formula	space group	functional	remark	result	measured
MgCoO2	C2/m	r2SCAN	-	largest atomic moment 2.57 μB	-
bismuth cobaltate	Pcca	r2SCAN+U	-	largest atomic moment 2.80 μB; magnetisation 0.00 T; lead of parallel spins over the best other order -141 meV per magnetic atom	BiCoO3 (tetragonal, P4mm): ordered moment = 3.24 μB (for Co)
Cr3HC2O2	P-6m2	PBE	-	largest atomic moment 1.03 μB; magnetisation 0.00 T; size of the spin polarisation at Fermi level 0.0 %; lead of parallel spins over the best other order -64 meV per magnetic atom	-
lithium vanadium oxide (LiV3O4)	Pmmm	r2SCAN+U	-	largest atomic moment 1.95 μB; magnetisation 0.00 T; size of the spin polarisation at Fermi level 0.0 %; lead of parallel spins over the best other order -224 meV per magnetic atom	-
sodium nickel palladium fluoride (Na2NiPdF6)	P2_1/c	PBE	-	largest atomic moment 1.48 μB; magnetisation 0.00 T	-
silver vanadium sulfide (AgV3S6)	P31m	PBEsol	the magnetic order is undecided	largest atomic moment 0.52 μB; magnetisation 0.00 T; size of the spin polarisation at Fermi level 0.0 %; lead of parallel spins over the best other order -2 meV per magnetic atom	-
LuCrSe3	R3c	r2SCAN+rVV10	-	largest atomic moment 2.95 μB; magnetisation 0.30 T; lead of parallel spins over the best other order 12 meV per magnetic atom	-
silver manganese gallium telluride (Ag2MnGaTe4)	P222_1	r2SCAN	-	largest atomic moment 4.17 μB; magnetisation 0.19 T; size of the spin polarisation at Fermi level 100 %; lead of parallel spins over the best other order 13 meV per magnetic atom	-
gallium tantalum fluoride (GaTaF6)	P-1	r2SCAN	-	largest atomic moment 0.84 μB; magnetisation 0.22 T; lead of parallel spins over the best other order 1 meV per magnetic atom	-
FeOsO4	Cmmm	r2SCAN	-	largest atomic moment 3.71 μB; magnetisation 0.44 T; size of the spin polarisation at Fermi level 27 %	-
K3Mo2Br3Cl6	P1	r2SCAN+U+rVV10	-	largest atomic moment 2.05 μB; magnetisation 0.00 T; lead of parallel spins over the best other order -30 meV per magnetic atom	-
Y2Ti5GaGe2	I4/mmm	PBE	-	largest atomic moment 0.11 μB; magnetisation 0.05 T; size of the spin polarisation at Fermi level 6 %; lead of parallel spins over the best other order 6 meV per magnetic atom	-
Li3Co2SbO6	Fddd	r2SCAN+U	-	largest atomic moment 2.60 μB; magnetisation 0.00 T; lead of parallel spins over the best other order -29 meV per magnetic atom	-
yttrium cobalt bromide (Y2Co2Br)	P6_3/mmc	r2SCAN	the magnetic order is undecided	largest atomic moment 1.66 μB; magnetisation 0.30 T; size of the spin polarisation at Fermi level 5 %; lead of parallel spins over the best other order 1 meV per magnetic atom	-
cobalt chromium chloride (Co2CrCl7)	Cmcm	PBE	-	largest atomic moment 2.61 μB; magnetisation 0.00 T; lead of parallel spins over the best other order -76 meV per magnetic atom	-
IrO2F2	P2_1/c	r2SCAN	-	largest atomic moment 0.74 μB; magnetisation 0.00 T; size of the spin polarisation at Fermi level 0.0 %; lead of parallel spins over the best other order -41 meV per magnetic atom	-